Formula & Symmetry & System & Theory & Remark & Result \\
\hline
monoclinic S2 Y1 & No. 12 & hole carriers & HSE06+SOC & - & thermopower at 300 K for a doping level of 1e+18 cm⁻³ 599 μV K⁻¹; thermopower at 300 K for a doping level of 1e+19 cm⁻³ 402 μV K⁻¹; thermopower at 300 K for a doping level of 1e+20 cm⁻³ 209 μV K⁻¹; thermopower at 300 K for a doping level of 1e+21 cm⁻³ 78 μV K⁻¹ \\
rhombohedral Ag3 F1 S1 & No. 146 & hole carriers & HSE06+SOC & - & thermopower at 300 K for a doping level of 1e+18 cm⁻³ 637 μV K⁻¹; thermopower at 300 K for a doping level of 1e+19 cm⁻³ 439 μV K⁻¹; thermopower at 300 K for a doping level of 1e+20 cm⁻³ 245 μV K⁻¹; thermopower at 300 K for a doping level of 1e+21 cm⁻³ 95 μV K⁻¹ \\
monoclinic Ca6 Se1 Te5 & No. 12 & hole carriers & HSE06+SOC & - & thermopower at 300 K for a doping level of 1e+18 cm⁻³ 451 μV K⁻¹; thermopower at 300 K for a doping level of 1e+19 cm⁻³ 257 μV K⁻¹; thermopower at 300 K for a doping level of 1e+20 cm⁻³ 95 μV K⁻¹; thermopower at 300 K for a doping level of 1e+21 cm⁻³ 24 μV K⁻¹ \\
HP2-SiS$_{2}$ & No. 14 & n-type conduction & HSE06+SOC & - & thermopower at 300 K for a doping level of 1e+18 cm⁻³ -538 μV K⁻¹; thermopower at 300 K for a doping level of 1e+19 cm⁻³ -340 μV K⁻¹; thermopower at 300 K for a doping level of 1e+20 cm⁻³ -150 μV K⁻¹; thermopower at 300 K for a doping level of 1e+21 cm⁻³ -27 μV K⁻¹ \\
monoclinic Ag1 Al1 O8 S2 & No. 12 & n-type conduction & HSE06+SOC & - & thermopower at 300 K for a doping level of 1e+18 cm⁻³ -429 μV K⁻¹; thermopower at 300 K for a doping level of 1e+19 cm⁻³ -236 μV K⁻¹; thermopower at 300 K for a doping level of 1e+20 cm⁻³ -82 μV K⁻¹ \\
cubic Ag1 Bi1 Ca1 Sr1 & No. 216 & n-type conduction & r2SCAN+SOC & The undoped crystal's own electrons and holes change the coefficient by 10 μV/K or more up to 10¹⁹ per cm³ at 300 K, up to 10²⁰ at 600 K and up to 10²⁰ at 900 K, and the second set's often at heavier doping and lower temperature too. Those values hang on the gap, and on giving electrons and holes the same relaxation time. r2SCAN usually makes a gap too narrow. HSE06 gives these bands a gap of 0.05 eV & thermopower at 300 K for a doping level of 1e+18 cm⁻³ -74 μV K⁻¹; thermopower at 300 K for a doping level of 1e+19 cm⁻³ -160 μV K⁻¹; thermopower at 300 K for a doping level of 1e+20 cm⁻³ -166 μV K⁻¹; thermopower at 300 K for a doping level of 1e+21 cm⁻³ -59 μV K⁻¹ \\
triclinic C$_{6}$H$_{6}$CdN$_{4}$O$_{4}$ & No. 2 & hole carriers & r2SCAN+SOC & The holes are so heavy that they may hop rather than move in bands, which the calculation assumes & thermopower at 300 K for a doping level of 1e+18 cm⁻³ 688 μV K⁻¹; thermopower at 300 K for a doping level of 1e+19 cm⁻³ 490 μV K⁻¹; thermopower at 300 K for a doping level of 1e+20 cm⁻³ 291 μV K⁻¹; thermopower at 300 K for a doping level of 1e+21 cm⁻³ 87 μV K⁻¹ \\
orthorhombic In1 Nb1 O4 & No. 30 & n-type conduction & HSE06+SOC & - & thermopower at 300 K for a doping level of 1e+18 cm⁻³ -726 μV K⁻¹; thermopower at 300 K for a doping level of 1e+19 cm⁻³ -528 μV K⁻¹; thermopower at 300 K for a doping level of 1e+20 cm⁻³ -333 μV K⁻¹; thermopower at 300 K for a doping level of 1e+21 cm⁻³ -155 μV K⁻¹ \\
rhombohedral Ba6 O18 W3 Y2 & No. 166 & hole carriers & HSE06+SOC & - & thermopower at 300 K for a doping level of 1e+18 cm⁻³ 743 μV K⁻¹; thermopower at 300 K for a doping level of 1e+19 cm⁻³ 545 μV K⁻¹; thermopower at 300 K for a doping level of 1e+20 cm⁻³ 353 μV K⁻¹; thermopower at 300 K for a doping level of 1e+21 cm⁻³ 180 μV K⁻¹ \\
rhombohedral Dy1 Na1 S2 & No. 166 & n-type conduction & r2SCAN+SOC & - & thermopower at 300 K for a doping level of 1e+18 cm⁻³ -534 μV K⁻¹; thermopower at 300 K for a doping level of 1e+19 cm⁻³ -337 μV K⁻¹; thermopower at 300 K for a doping level of 1e+20 cm⁻³ -155 μV K⁻¹; thermopower at 300 K for a doping level of 1e+21 cm⁻³ -43 μV K⁻¹ \\
smithsonite (ZnCO$_{3}$) & No. 167 & n-type conduction & HSE06+SOC & - & thermopower at 300 K for a doping level of 1e+18 cm⁻³ -509 μV K⁻¹; thermopower at 300 K for a doping level of 1e+19 cm⁻³ -313 μV K⁻¹; thermopower at 300 K for a doping level of 1e+20 cm⁻³ -134 μV K⁻¹; thermopower at 300 K for a doping level of 1e+21 cm⁻³ -37 μV K⁻¹ \\
monoclinic B3 Cd5 F1 O9 & No. 8 & hole carriers & HSE06+SOC & The holes are so heavy that they may hop rather than move in bands, which the calculation assumes & thermopower at 300 K for a doping level of 1e+18 cm⁻³ 766 μV K⁻¹; thermopower at 300 K for a doping level of 1e+19 cm⁻³ 568 μV K⁻¹; thermopower at 300 K for a doping level of 1e+20 cm⁻³ 370 μV K⁻¹; thermopower at 300 K for a doping level of 1e+21 cm⁻³ 171 μV K⁻¹ \\